Compound, Space group, System, Method, Remark, Magnetic moment [μB per atom]
Ca2MnGaO5, Ima2, -, r2SCAN+U+rVV10, -, 0.44
neodymium zinc silicide (NdZn2Si2), "I4/mmm, #139", -, r2SCAN meta-GGA, 4f moments left out, 0.00
Hg3(BO3)2 (mercury(II) orthoborate), "R-3c, #167", -, GGA-PBEsol, -, 0.00
Cu4MnS4, I-42m, -, r2SCAN meta-GGA, -, 0.33
silver indium vanadium oxide (AgInV2O6), "P4/mmm, #123", at 8 GPa, GGA-PBE, doubtful, 0.05
potassium lithium titanium sulfide (K2Li2TiS4), "Ibam, #72", -, HSEsol, -, 0.00
Li-Ir-Pb compound Li7Ir2Pb, "Cmmm, #65", -, r2SCAN meta-GGA, -, 0.00
lithium thallium cobalt fluoride (LiTl2CoF6), "P-3m1, #164", -, r2SCAN+U, -, 0.00
KSiBO4, "C2, #5", -, r2SCAN meta-GGA, -, 0.00
lithium magnesium aluminum oxide (LiMg2AlO4), "I4/mmm, #139", -, r2SCAN meta-GGA, -, 0.00
sodium strontium phosphide (Na20Sr6P3), "P-3, #147", -, r2SCAN meta-GGA, -, 0.00
CaMgSc2O5, Cmcm, -, GGA-PBE, -, 0.00
Co-Pt compound Co5Pt, "P-62m, #189", -, GGA-PBE, -, 1.47
Au3I2Cl, Cmme, -, rev-vdW-DF2, -, 0.00
SrMg3Ga, P4/nmm, -, r2SCAN meta-GGA, -, 0.00
tetragonal perovskite PbVO3, -, -, r2SCAN+U, -, 0.00
potassium gold selenide (KAuSe2), "P4/mbm, #127", -, GGA-PBE, -, 0.00
scandium boride (Sc5B6), "P-6m2, #187", -, DFT-LDA, -, 0.04
lithium indium tin fluoride (LiInSnF6), "Pc, #7", -, r2SCAN meta-GGA, -, 0.00
gadolinium gold silicide (GdAuSi), "P-6m2, #187", -, r2SCAN meta-GGA, -, 2.45
Ti-Ta-Os compound TiTaOs2, "Fm-3m, #225", -, GGA-PBE, -, 0.00
rubidium cobalt iodide (RbCoI3), "Pm-3m, #221", -, r2SCAN+rVV10, -, 0.00
PdCuBe2, Fm-3m, -, r2SCAN meta-GGA, -, 0.00
cobalt tantalum silicide (Co4Ta4Si7), "I4/mmm, #139", -, GGA-PBE, -, 0.00